DFT results

With r2SCAN+U, we obtain for FeAl2TeO8 (Cmmm) a mean atomic spin moment of iron including its induced spin density of 2 μB.
With DFT (r2SCAN), we obtain for RhPd2Ag (R-3m) a mean atomic spin moment of rhodium including its induced spin density of 1.23 μB and a mean atomic spin moment of palladium including its induced spin density of 0.31 μB.
With r2SCAN+U, we obtain for Eu2Cu6P5 (I4/mmm) a mean atomic spin moment of europium including its induced spin density of 6.94 μB.
With DFT (r2SCAN), we obtain for Sc2MnInC (P4/mmm) a mean atomic spin moment of manganese including its induced spin density of 3.19 μB.
With r2SCAN+U, we obtain for Li2EuGeO4 (I-42m) a mean atomic spin moment of europium including its induced spin density of 7 μB.
With r2SCAN+U, we obtain for Na3NiSc2O6 (C2/m) a mean atomic spin moment of nickel including its induced spin density of 1 μB.
Calculations on C14H10MnN6O4 (Cc) with r2SCAN+rVV10 yield a mean atomic spin moment of manganese including its induced spin density of 5 μB.
With r2SCAN+U+rVV10, we obtain for CdI2-type vanadium diiodide a mean atomic spin moment of vanadium including its induced spin density of 3 μB.
With DFT (r2SCAN), we obtain for BaCoGa2 (Cmcm) a mean atomic spin moment of cobalt including its induced spin density of 1.65 μB.
Calculations on MgRh2IrO6 (R3) with DFT (r2SCAN) yield a mean atomic spin moment of iridium including its induced spin density of 1 μB.
Calculations on iron vanadate (P-1) with r2SCAN+U+rVV10 yield a mean atomic spin moment of iron including its induced spin density of 5 μB.
With DFT (r2SCAN), we obtain for NaPtF6 (R-3) a mean atomic spin moment of platinum including its induced spin density of 0.99 μB.
With DFT (r2SCAN), we obtain for CsTcH2F8 (P-1) a mean atomic spin moment of technetium including its induced spin density of 2 μB.
Calculations on chromium(II) chloride (Pnnm) with r2SCAN+U yield a mean atomic spin moment of chromium including its induced spin density of 4 μB.
Calculations on KNaIrBr6 (P312) with DFT (r2SCAN) yield a mean atomic spin moment of iridium including its induced spin density of 0.99 μB.
Calculations on perovskite manganese titanate with r2SCAN+U yield a mean atomic spin moment of manganese including its induced spin density of 5 μB.
With r2SCAN+rVV10, we obtain for RbCrP2Se5S2 (C2) a mean atomic spin moment of chromium including its induced spin density of 3 μB.
With r2SCAN+rVV10, we obtain for LiCrP2S7 (C2) a mean atomic spin moment of chromium including its induced spin density of 3 μB.
Calculations on Sc2ZrZn3 (P4/mmm) with DFT (r2SCAN) yield a mean atomic spin moment of zirconium including its induced spin density of 0.54 μB.
Calculations on C10H14ClMnN5O5 (P-1) with r2SCAN+rVV10 yield a mean atomic spin moment of manganese including its induced spin density of 5 μB.
With DFT (r2SCAN), we obtain for Tl2TcClF5 (I4mm) a mean atomic spin moment of technetium including its induced spin density of 3 μB.
Calculations on AgPtAsO6 (P-31c) with DFT (r2SCAN) yield a mean atomic spin moment of silver including its induced spin density of 0.94 μB.
Calculations on CaMnOS (Cmc21) with DFT (r2SCAN) yield a mean atomic spin moment of manganese including its induced spin density of 5 μB.
With r2SCAN+U, we obtain for MgFeGa4O8 (Cm) a mean atomic spin moment of iron including its induced spin density of 4 μB.
With DFT (r2SCAN), we obtain for LaMg2MnN4 (Pmn21) a mean atomic spin moment of manganese including its induced spin density of 2 μB.